Computed values

formula; space group; system; theory; remark; result; observed
Ta6Ni16Ge7; Fm-3m; -; DFT-r2SCAN; -; "modulus of rigidity 103 GPa; Young's modulus E 269 GPa; Poisson coefficient 0.30; D_calc 11.6 g/cc; bulk modulus 228 GPa; A^U 0.00"; -
tetragonal Al₂WMoV₈; No. 139; -; PET-OMat-S (machine-learned potential); -; bulk modulus B0 170 GPa; -
monoclinic Fe(NH₃)₂C₂O₄; No. 15; -; DFT-HSE06; -; calculated Eg (direct) 2.71 eV; -
Li2AuTl; F-43m; -; DFT-r2SCAN; -; bandgap calculated with spin–orbit coupling (SOC) 0.00 eV; -
cubic As; No. 229; -; DFT-r2SCAN; -; "Im ε_inter at ħω = 3 eV 15; Im ε_inter at ħω = 5 eV 2.1"; -
PtSb2; Fm-3m; -; DFT-r2SCAN; -; "D_calc 10.14 g/cc; average nearest-neighbor distance ⟨dNN⟩ 2.857 angstrom; lattice constant a 6.598 angstrom; average nearest-neighbor distance at the 4-coordinate Sb site 2.857 angstrom"; PtSb2 (geversite, Pa-3): density = 10.97 g/cm³ (X-ray density)
tetragonal AgLaCa; No. 107; -; DFT-r2SCAN; -; "magnitude of the La quadrupole coupling constant 27.8 MHz; highest La NQR frequency 5.96 MHz; EFG tensor eigenvalue Vzz for Ag 1.34 ×10²¹ V/m²; EFG asymmetry (Ag) 0.00"; -
sodium(110)/lanthanum aluminate (112̄0) interface; -; -; r²SCAN+rVV10; this method failed a lab check: a work of adhesion's change between two substrates; "interface separation energy 0.58 J m-2; effective work of adhesion min(W_sep, 2γ_metal) 0.53 J m-2; contact angle θ 0 degrees"; -
amorphous Al49Ca21Ge16Si14 oxide; -; -; r²SCAN+rVV10; a learned potential made the glass; "material density 3.203 g/cc; elastic modulus 95.158 GPa; average cation CN 4.674; bond length averaged over all bonds 1.934 angstrom; formation energy per atom (E_form) -2.966 eV per atom"; -
hexagonal Al₂BaO₄; No. 173; at a temperature of 300 K; DFT-r2SCAN; -; "median group velocity of heat-carrying phonons along the direction of highest thermal conductivity 1.8 km/s; τ_median of heat carriers along the axis of largest κ 0.57 ps"; -
tetragonal Ni₂Mo₂W; No. 107; ε_[001] = -2.4%, uniaxial; PET-MAD-S 1.6 (machine-learned potential); -; atomic volume 13.5 Å³ per atom; -
Sr3GaN3; Pnma; -; DFT-r2SCAN; -; "hole eff. mass (b direction) 0.71 m₀; hole eff. mass (c direction) 7.2 m₀; mh* along a 7.8 m₀"; -
WMn4Ru; F-43m; Hf substituting for W, 1 in 4; MACE-MPA-0 (machine-learned potential); -; energy of substitution -0.40 eV; -
monoclinic Sn₂Zn₂SbP₃; No. 5; -; r²SCAN+rVV10 and r²SCAN; signs depend on the cell's orientation; "piezoelectric coefficient e34 0.02 C/m²; piezoelectric coefficient e36 0.03 C/m²"; -
zinc-blende MgSe; F-43m; -; GLLB-SC; -; calculated E_gap 5.02 eV; band gap = 4.05 eV (zinc blende, 300 K)
Sr3Ir2In3; C2/m; -; DFT-r2SCAN; -; density of states at the Fermi level with spin-orbit coupling 0.43 per eV per atom; -